DFT results

r²SCAN predicts that ZnIn2Ga8 in #123 has an energy above hull of 103 meV/atom, a cohesive energy of 2.54 eV/atom, a states at Fermi level of 0.37 per eV per atom, an unenhanced Sommerfeld coefficient of 9.7 mJ/(mol K²) and a density of 6.46 g/cm³.
r²SCAN gives BiInNbO6 in #102 an energy above hull of 101 meV/atom, a cohesive energy of 5.08 eV/atom, a states at Fermi level of 0.18 per eV per atom, an unenhanced Sommerfeld coefficient of 3.78 mJ/(mol K²), a density of 7.14 g/cm³ and a formation energy with spin-orbit coupling of -1.894 eV/atom.
r²SCAN gives Ti5MnFe6 in Immm an energy above hull of 65 meV/atom, a cohesive energy of 4.70 eV/atom, a states at Fermi level of 0.86 per eV per atom, an unenhanced Sommerfeld coefficient of 24.4 mJ/(mol K²) and a density of 6.49 g/cm³.
r²SCAN+rVV10 gives Cu2ZnMnTe4 in #121 an energy above hull of 76 meV/atom, a cohesive energy of 3.17 eV/atom, a states at Fermi level of 0.51 per eV per atom, an unenhanced Sommerfeld coefficient of 9.68 mJ/(mol K²), a density of 5.89 g/cm³ and a formation energy with spin-orbit coupling of -0.242 eV/atom.
r²SCAN predicts that YIrGa in #62 has an energy above hull of 0.0 meV/atom, a cohesive energy of 5.64 eV/atom, a states at Fermi level of 0.54 per eV per atom, an unenhanced Sommerfeld coefficient of 3.84 mJ/(mol K²), a density of 10.25 g/cm³ and a formation energy with spin-orbit coupling of -0.931 eV/atom.
r²SCAN gives La2RhPdP2 in #187 an energy above hull of 6 meV/atom, a cohesive energy of 5.44 eV/atom, a states at Fermi level of 0.26 per eV per atom, an unenhanced Sommerfeld coefficient of 3.72 mJ/(mol K²) and a density of 7.27 g/cm³.
r²SCAN gives Ba2AgAu4Si3 in #115 an energy above hull of 67 meV/atom, a cohesive energy of 3.92 eV/atom, a states at Fermi level of 0.38 per eV per atom, an unenhanced Sommerfeld coefficient of 8.9 mJ/(mol K²), a density of 9.49 g/cm³ and a formation energy with spin-orbit coupling of -0.477 eV/atom.
r²SCAN gives Y4Mo2Si3C3 in #15 an energy above hull of 78 meV/atom, a cohesive energy of 5.95 eV/atom, a states at Fermi level of 0.36 per eV per atom, an unenhanced Sommerfeld coefficient of 10.1 mJ/(mol K²) and a density of 5.51 g/cm³.
r²SCAN+rVV10 predicts that La7AsCl12 in #148 has an energy above hull of 71 meV/atom, a cohesive energy of 4.85 eV/atom, a states at Fermi level of 0.28 per eV per atom, an unenhanced Sommerfeld coefficient of 13.0 mJ/(mol K²) and a density of 3.91 g/cm³.
r²SCAN gives BaSrCu2Sn4 in #38 an energy above hull of 15 meV/atom, a cohesive energy of 3.56 eV/atom, a states at Fermi level of 0.38 per eV per atom, an unenhanced Sommerfeld coefficient of 7.20 mJ/(mol K²), a density of 6.49 g/cm³ and a formation energy with spin-orbit coupling of -0.481 eV/atom.
r²SCAN gives Mg2NiZn2 in C2/c an energy above hull of 99 meV/atom, a cohesive energy of 2.33 eV/atom, a states at Fermi level of 0.35 per eV per atom, an unenhanced Sommerfeld coefficient of 4.10 mJ/(mol K²) and a density of 5.01 g/cm³.
r²SCAN predicts that Sc2FePtC in #123 has an energy above hull of 55 meV/atom, a cohesive energy of 5.92 eV/atom, a states at Fermi level of 0.60 per eV per atom, an unenhanced Sommerfeld coefficient of 7.05 mJ/(mol K²), a density of 7.80 g/cm³ and a formation energy with spin-orbit coupling of -0.703 eV/atom.